When Ba3SSe2 in P-3m1, #164 is calculated with DFT-LDA, the cell volume (6 atoms) is 199.3 Å³.
We ran PET-OMAD-S (machine-learned potential) on Cd2HgZnS4 in P-4m2, #115 and found that its unit cell volume (8 atoms) is 187.1 Å³.
When SrMn2F6 in P-31m, #162 is calculated with PET-OMat-S (machine-learned potential), the volume of the conventional unit cell (9 atoms) is 143.0 Å³.
When Cs2Ni3F8 in C2/m, #12 is calculated with r2SCAN+U, the cell volume is 445.6 Å³ and the number of atoms in the cell is 26.
When PbAg4Sb2 in R-3m, #166 is calculated with PET-MAD-S 1.6 (machine-learned potential), the conventional cell volume (hexagonal axes, Z = 3) is 485.7 Å³.
When CrB-type nickel monoboride is calculated with PET-OMATPES (a learned potential that was trained on r2SCAN), at its own relaxed structure and not DFT's, the unit cell volume (Z = 4) is 63.20 Å³.
We ran GGA-PBE on ordered Zr0.5Ti0.5N in P4/mmm, #123 and found that its unit cell volume (4 atoms) is 44.13 Å³.
We ran r²SCAN on ZrMo2O6 in P21/c and found that its volume of the unit cell (18 atoms) is 208.4 Å³.
We ran r²SCAN on RhIn2 in Fm-3m, #225 and found that its volume of the unit cell is 253.6 Å³ and its number of formula units Z is 4.
When Ag2CdGeS2Te2 in Fmm2, #42 is calculated with DFT-LDA, the unit cell volume (Z = 4) is 815.0 Å³.
When V3BC2 in Cmcm, #63 is calculated with r²SCAN, the unit cell volume (24 atoms) is 216.5 Å³.
We ran r²SCAN on tetragonal dimagnesium titanate and found that its cell volume (28 atoms) is 299.5 Å³.
When MnAsSe in P2_1/c, #14 is calculated with GGA-PBEsol, the cell volume V is 190.5 Å³, the number of atoms in the cell is 12 and the volume per atom is 15.87 Å³.
When InAl3As3P in P3m1, #156 is calculated with GGA-PBEsol, the volume of the unit cell is 187.4 Å³ and the number of atoms in the cell is 8.
We ran GGA-PBEsol on PdCo2Ge2 in P4/mbm and found that its unit cell volume is 125.1 Å³ and its number of atoms in the cell is 10.
When ErTiGe in P4/nmm, #129 is calculated with MACE-MPA-0 (machine-learned potential), the unit-cell volume (6 atoms) is 122.0 Å³ and the volume per atom is 20.33 Å³.
When EuRu2GeAs in I4mm is calculated with r²SCAN, the volume of the unit cell (10 atoms) is 184.3 Å³.
When Ti3NbAl2 in P-3m1, #164 is calculated with PET-MAD-S 1.6 (machine-learned potential), the unit cell volume (Z = 1) is 99.81 Å³.
We ran GGA-PBEsol on K2TlGaSe6 in Cm, #8 and found that its cell volume V (Z = 2) is 560.4 Å³.
We ran r2SCAN+rVV10 on RbCdBr3 in C2/c and found that its unit cell volume is 1934 Å³, its number of formula units Z is 12 and its volume per atom is 32.23 Å³.
When MnAlCl5 in C2/c is calculated with r2SCAN+U, the cell volume is 759.9 Å³ and the number of atoms in the cell is 28.
When Hf2SiN4 in Fd-3m, #227 is calculated with GGA-PBEsol, the volume of the unit cell is 637.5 Å³, the number of formula units Z is 8 and the volume per atom is 11.38 Å³.
When LaMg3Ir in Pnma, #62 is calculated with r2SCAN+rVV10, the cell volume is 466.0 Å³ and the number of atoms in the cell is 20.
We ran GGA-PBE on AlGa2As3 in I-4m2, #119 and found that its unit-cell volume (12 atoms) is 283.6 Å³ and its volume per atom is 23.63 Å³.
When BP in Fm-3m is calculated with GGA-PBEsol, the unit cell volume (8 atoms) is 79.13 Å³.
We ran GGA-PBEsol on NaCl-type uranium monobismuthide and found that its cell volume V is 243.5 Å³ and its number of formula units Z is 4.
We ran r2SCAN+rVV10 on CsGeF3 in R3m, #160 and found that its unit-cell volume (hexagonal axes, 15 atoms) is 304.9 Å³.
When La2BeCO in I4mm, #107 is calculated with r2SCAN+rVV10, the unit cell volume is 168.8 Å³ and the number of atoms in the cell is 10.
When Ru3Si4 in C2/m, #12 is calculated with r²SCAN, the conventional cell volume is 204.0 Å³ and the number of atoms in the cell is 14.
When MgTaVO2F8 in Cm, #8 is calculated with vdW-DF, the conventional cell volume (26 atoms) is 394.1 Å³.
We ran rev-vdW-DF2 on indium trichloride (InCl3) in P2_1/c, #14 and found that its unit cell volume (Z = 4) is 458.5 Å³.
We ran GGA-PBEsol on rhombohedral copper scandium oxide and found that its unit cell volume (hexagonal axes) is 151.3 Å³, its number of formula units Z is 3 and its volume per atom is 12.61 Å³.